{"formula": "barium tantalum oxide BaTa2O6", "sg": "C2/m", "xc": "PBEsol", "effective mass of electrons [mₑ]": 1.05}
{"formula": "PbMg2O3", "sg": "Immm", "xc": "AM05", "effective mass of electrons [mₑ]": 0.29}
{"formula": "BaGe2", "sg": "P4332", "xc": "r2SCAN", "effective mass of electrons [mₑ]": 0.58}
{"formula": "rubidium calcium oxide Rb2Ca2O3", "sg": "P21/c", "xc": "r2SCAN", "effective mass of electrons [mₑ]": 0.42}